r2SCAN with HSE06 band edges gives the sulfur self-interstitial (S_{i}) in tetragonal AgCu2PS4 in I-42m, no. 121 (optimal growth conditions for forming the defect) a defect formation energy E^f for a mid-gap Fermi level of 2.01 eV.

r2SCAN with HSE06 band edges predicts that N on O's site in α-SrSiO3 in C2/c (site 8f at 0.11 0.31 0.75, in the growth that favours it most) (remark: further charges may be stable) has a defect formation energy E^f for a mid-gap Fermi level of 1.43 eV.

r2SCAN+rVV10 with HSE06 band edges predicts that a vacant phosphorus site (Va_{P}) in triclinic Rb4Th2(P2Se6)3 in P-1, no. 2 (Wyckoff 2i, x = 0.22, y = 0.09, z = 0.85, growth conditions giving the defect its lowest formation energy) (remark: further charges may be stable) has a defect formation energy E^f for a mid-gap Fermi level of 1.14 eV.

r2SCAN with HSE06 band edges predicts that a vacant oxygen site (Va_{O}) in β-strontium orthosilicate in P2_1/c, no. 14 (Wyck. 4e, frac. coords 0.15 0.68 0.64, defect's lowest-energy growth limit) (remark: further charges may be stable) has a defect formation energy E^f for a mid-gap Fermi level of 0.33 eV.

r2SCAN with HSE06 band edges gives carbon at the phosphorus position (C_{P}) in monoclinic InAl2P3 in Cc, no. 9 (Wyck. 4a, frac. coords. 0.11 0.42 0.37, most defect-favoring growth limit) a defect formation energy E^f for a mid-gap Fermi level of 1.67 eV.

r2SCAN with HSE06 band edges predicts that Er at the Ag position in triclinic Ag2Mo2O7 (site 2i at 0.23 0.73 0.54, in equilibrium with the phases into which the crystal would decompose) (remark: further charges may be stable) has a defect formation energy E^f for a mid-gap Fermi level of 1.29 eV.

r2SCAN with HSE06 band edges predicts that selenium at the tellurium position (Se_{Te}) in orthorhombic PtSnTe in Pca2_1, no. 29 (optimal growth conditions for forming the defect) has a defect formation energy E^f for a mid-gap Fermi level of 0.17 eV.

r2SCAN with HSE06 band edges predicts that phosphorus on the silicon site (P_{Si}) in chalcopyrite cadmium silicon phosphide (optimal growth conditions for forming the defect) has a defect formation energy E^f for a mid-gap Fermi level of 0.75 eV.